DFT results

## TaBeB (I4$_1$md)
r2SCAN, from the Fermi surface results
mean plasma frequency: 2.18 eV